Calculated properties

compound  space group  case  theory  remark  average electron effective mass [mₑ]
trigonal Mg2SrAs2O8  P-3  -  mBJ  -  0.64
orthorhombic CsB3O5  P2_12_12_1  -  DFT (r2SCAN)  -  0.56
SrLaAgSe2S  Cmcm  -  r2SCAN+rVV10  -  0.81
orthorhombic cesium niobium sulfide (CsNbS3)  Amm2  -  optB88-vdW  -  0.83
monoclinic C4H11NO2  P2_1/c  under 3 GPa pressure  r2SCAN+D4  doubtful  1.20
BiCuGe2S6  C2/c  -  DFT (r2SCAN)  -  0.50
monoclinic CeSeBr  P2_1/c  -  r2SCAN+rVV10  -  37.00
weberite-type TaLa3O7  -  -  DFT (r2SCAN)  -  1.90
monoclinic lithium bismuth niobium oxide (LiBi4Nb3O14)  C2/c  -  DFT-LDA  -  1.14
tetragonal ScLaOSe2  P4/nmm  -  DFT (r2SCAN)  -  0.46
tetragonal strontium calcium bismuth phosphide (Sr2CaBiP)  P4/mmm  -  r2SCAN+rVV10  -  0.08
trigonal lead indium vanadium chloride (PbInVCl6)  P312  -  r2SCAN+U+rVV10  -  6.70
monoclinic rubidium cadmium ruthenium bromide (RbCdRuBr6)  C2  -  r2SCAN+rVV10  -  25.00
hexagonal strontium platinum oxide (SrPtO3)  P6_3mc  -  DFT (r2SCAN)  -  2.70
hexagonal PbBrI  P-62m  -  r2SCAN-L  -  0.31
Al3CrO6  Pc  -  r2SCAN+U  -  4.20
Mg3BN3  P4/mmm  -  hybrid DFT (HSE06)  -  0.32
tetragonal VSc2AsO8  I-4  uniaxial strain ε = -1% along [001]  TASK  doubtful: the differences between the cells may be largely numerical noise or rounding  3.39
Cs4ThMo4O16  P2/c  -  DFT (r2SCAN)  -  11.00
monoclinic titanium manganese oxide (TiMnO4)  P2_1/c  +1% (001) biaxial strain  DFT (PBEsol)  -  0.60
trigonal ordered Cs0.5K0.5GeP  P3m1  -  DFT (r2SCAN)  -  0.45
monoclinic silver indium iodide (AgInI2)  C2/m  -  r2SCAN+rVV10  -  0.43
trigonal nickel manganese selenide (NiMnSe2)  P-3m1  -  DFT (r2SCAN)  -  0.56
AlSCl  Pca21  -  r2SCAN+rVV10  -  1.10